compound  space group  system  functional  r2SCAN superconducting transition temperature from isotropic Eliashberg theory including any spin-orbit correction [K]
Nb2Ti  P-3m1  spin-orbit: if heavy  isotropic Eliashberg theory in r2SCAN  17.5
Rh2CaP2  I4/mmm  spin-orbit: if heavy  isotropic Eliashberg theory in r2SCAN  3.2
PdCa3Si3  C2/m  spin-orbit: if heavy  isotropic Eliashberg theory in r2SCAN  0.0